First-principles data

tetragonal Br$_2$K$_2$ORb$_2$ (space group I4/mmm, tetragonal) | r²SCAN+rVV10 | net magnetic moment: 0.00 μB per formula unit
orthorhombic Hf$_3$NSb (space group Cmcm, orthorhombic) | r2SCAN meta-GGA | magnetic moment per formula unit: 0.00 μB
Ag2SiSe3 (space group Cmc21) | r²SCAN+rVV10 | net magnetic moment per formula unit: 0.00 μB
tetragonal AgHg$_2$InSe$_4$ (space group I$\bar{4}$2m, tetragonal) | r²SCAN+rVV10 | magnetic moment: 0.00 μB/formula unit
monoclinic C$_2$F$_6$Te$_2$ (space group P2$_1$/c, monoclinic) | r²SCAN+rVV10 | magnetic moment: 0.00 μB per formula unit
monoclinic Ga$_2$Se$_5$ (space group C2/m, monoclinic) | rev-vdW-DF2 | total spin moment per formula unit: 0.00 μB
monoclinic BiCrMnS$_4$ (space group P2/m, monoclinic) | r²SCAN+rVV10 (remark: the magnetic order is undecided) | magnetic moment: 8.01 μB/formula unit
tetragonal FeLuNO (space group P4/mmm, tetragonal) | r2SCAN meta-GGA (remark: another spin order may be lower) | net magnetic moment: 4.0 μB per formula unit